DFT results

Within SCAN, cubic antiperovskite Rb3AuO is found to have a volume of the conventional unit cell (Z = 1) of 166.0 Å³.

Within r2SCAN, HfSb in Cmcm is found to have a volume of the conventional unit cell (Z = 12) of 550.6 Å³.

Na5PS4I2 in Amm2 was studied in r²SCAN+rVV10, where its volume of the conventional unit cell equals 641.8 Å³, its number of atoms in the cell equals 24 and its volume per atom equals 26.74 Å³.

Within vdW-DF-cx, CdHg3S2Te2 in R3m is found to have a volume of the conventional unit cell (hexagonal axes) of 700.2 Å³ and a number of formula units Z of 3.

Pd4AsP3Br4 in P1 was studied in PBE, where its volume of the conventional unit cell (12 atoms) equals 268.0 Å³ and its volume per atom equals 22.33 Å³.

In3AlSbAs3 in P3m1 was studied in PBEsol, where its volume of the conventional unit cell (8 atoms) equals 227.0 Å³.

Ta4HfSSe9 in R3m was studied in r²SCAN+rVV10, where its volume of the conventional unit cell (hexagonal axes) equals 1012 Å³ and its number of atoms in the cell equals 45.

Y3TiO in Pm-3m was studied in SevenNet-l3i5 (machine-learned potential), where its volume of the conventional unit cell equals 105.0 Å³ and its number of atoms in the cell equals 5.

Y2RuZnC in P4/mmm was studied in r2SCAN, where its volume of the conventional unit cell (5 atoms) equals 94.91 Å³.

CaB2GeO6 in R-3 was studied in optB88-vdW, where its volume of the conventional unit cell (hexagonal axes, 30 atoms) equals 305.8 Å³ and its volume per atom equals 10.19 Å³.

Ga2PSb in Pmn2_1 was studied in PBEsol+D3(BJ), where its volume of the conventional unit cell (8 atoms) equals 188.4 Å³.

Within SevenNet-l3i5 (machine-learned potential), Ba6ZrO8 in Fm-3m is found to have a volume of the conventional unit cell (60 atoms) of 1299 Å³.

HfNH in F-43m was studied in r2SCAN, where its volume of the conventional unit cell equals 121.7 Å³ and its number of atoms in the cell equals 12.

ScLiC2 in P4/nmm was studied in PET-OMat-S (machine-learned potential), where its volume of the conventional unit cell equals 86.28 Å³ and its number of formula units Z equals 2.

Within RPBE, Ru4SnSi3 in R3 is found to have a volume of the conventional unit cell (hexagonal axes, 24 atoms) of 352.1 Å³.

LiBa2ScPb2 in P-4m2 was studied in r2SCAN, where its volume of the conventional unit cell equals 203.3 Å³ and its number of formula units Z equals 1.

Within rigid-ion Morse (force field), clinoenstatite-type MgGeO3 is found to have a volume of the conventional unit cell (Z = 8) of 464.3 Å³ and a volume per atom of 11.61 Å³.

WRu in R-3m was studied in SevenNet-l3i5 (machine-learned potential), where its volume of the conventional unit cell (hexagonal axes, Z = 3) equals 91.21 Å³ and its volume per atom equals 15.20 Å³.

Within PBE+D3(BJ), W3MoO8 in Imm2 is found to have a volume of the conventional unit cell (24 atoms) of 276.8 Å³ and a volume per atom of 11.53 Å³.

Within r²SCAN+rVV10, nickeline (NiAs) in P6_3/mmc is found to have a volume of the conventional unit cell of 55.83 Å³ and a number of formula units Z of 2.

TlAgZn2As2Se4S2 in I222 was studied in r2SCAN, where its volume of the conventional unit cell equals 1200 Å³ and its number of formula units Z equals 4.

MgCd2As2 in P-3m1 was studied in r2SCAN, where its volume of the conventional unit cell equals 111.5 Å³, its number of atoms in the cell equals 5 and its volume per atom equals 22.31 Å³.

LaNiGe2 in Cmcm was studied in SevenNet-l3i5 (machine-learned potential), where its volume of the conventional unit cell equals 314.1 Å³, its number of formula units Z equals 4 and its volume per atom equals 19.63 Å³.

Within r2SCAN, K2NbO3(OH) in Cm is found to have a volume of the conventional unit cell (16 atoms) of 215.8 Å³.

CuAuSn in I4/mmm was studied in PBE, where its volume of the conventional unit cell (Z = 4) equals 225.4 Å³ and its volume per atom equals 18.78 Å³.

Within HSE06, LiZnSH in R-3m is found to have a volume of the conventional unit cell (hexagonal axes) of 352.2 Å³ and a number of formula units Z of 6.

NaYTeSe in R3m was studied in r²SCAN+rVV10, where its volume of the conventional unit cell (hexagonal axes, 12 atoms) equals 336.5 Å³.

Within r²SCAN+rVV10, C10H15ClN4O2S in P-1 is found to have a volume of the conventional unit cell of 631.6 Å³ and a number of formula units Z of 2.

Within r2SCAN, Sc2ZrPb3B4 in P-6m2 is found to have a volume of the conventional unit cell of 166.6 Å³ and a number of formula units Z of 1.

K2LiF3 in C2/c was studied in PET-MAD-S 1.6 (machine-learned potential), where its volume of the conventional unit cell equals 379.8 Å³ and its number of formula units Z equals 4.

Within PET-OMAD-S (machine-learned potential), Zn3In2O6 in R3m is found to have a volume of the conventional unit cell (hexagonal axes) of 420.3 Å³ and a number of formula units Z of 3.

Within LAK, YScAlN3 in P3m1 is found to have a volume of the conventional unit cell (Z = 1) of 69.72 Å³ and a volume per atom of 11.62 Å³.